First-principles data

| crystal | symmetry | theory | result |
|---|---|---|---|
| BiGaO3 | Cm | LDA | conventional cell volume 127.4 Å³; number of atoms in the cell 10; volume per atom 12.74 Å³ |
| SrFe2HfO6 | R32 | MACE-MPA-0 (machine-learned potential) | conventional cell volume (hexagonal axes, Z = 3) 354.5 Å³ |
| Ni3Si4 | R-3m | r2SCAN | conventional cell volume (hexagonal axes, 21 atoms) 268.0 Å³; volume per atom 12.76 Å³ |
| barium monoferrite | Cmc21 | r2SCAN | conventional cell volume (56 atoms) 861.8 Å³ |